Computed values

As measured, Cr2Se4Zn (Fd-3m) has an ordered moment of 3 μB (for Cr, 4.2 K).
Q: What does PBE+U give for spinel Cr2Se4Zn?
A: The spin moment of Cr is 3.11 μB.

Q: What does RPBE give for chromium germanium carbide MAX phase in P63/mmc?
A: The spin moment of Cr is 0.94 μB.